compound  symmetry  method  result
Sc2ZrB6  P6/mmm  r2SCAN  calculated E_gap 0.0 eV
Rb2ZnO2  Ibam  PBEsol  minimum optical phonon frequency ω_min at the Γ point (imaginary modes negative) 49.53 cm-1; one-third of the trace of the high-frequency dielectric tensor 3.551; static refractive index n(0) averaged over directions 1.884